* antiperovskite Mn3PdN (Pm-3m): r2SCAN vibrational free energy at 50 K 45 meV atom⁻¹, vibrational free energy at 100 K 42 meV atom⁻¹, vibrational free energy at 200 K 28 meV atom⁻¹, vibrational free energy at 298 K 4 meV atom⁻¹, vibrational free energy at 600 K -109 meV atom⁻¹, vibrational free energy at 1000 K -317 meV atom⁻¹
* rhombohedral PbSb2Te4 (#166): r2SCAN+rVV10 vibrational free energy at 50 K 14 meV atom⁻¹, vibrational free energy at 100 K 5 meV atom⁻¹, vibrational free energy at 200 K -29 meV atom⁻¹, vibrational free energy at 298 K -75 meV atom⁻¹, vibrational free energy at 600 K -260 meV atom⁻¹, vibrational free energy at 1000 K -566 meV atom⁻¹
* rhombohedral Lu3AlO6 (#148): r2SCAN vibrational free energy at 50 K 65 meV atom⁻¹, vibrational free energy at 100 K 64 meV atom⁻¹, vibrational free energy at 200 K 55 meV atom⁻¹, vibrational free energy at 298 K 39 meV atom⁻¹, vibrational free energy at 600 K -47 meV atom⁻¹, vibrational free energy at 1000 K -217 meV atom⁻¹
* SrCrO4 (I41/a): r2SCAN vibrational free energy at 50 K 71 meV atom⁻¹, vibrational free energy at 100 K 69 meV atom⁻¹, vibrational free energy at 200 K 58 meV atom⁻¹, vibrational free energy at 298 K 39 meV atom⁻¹, vibrational free energy at 600 K -55 meV atom⁻¹, vibrational free energy at 1000 K -233 meV atom⁻¹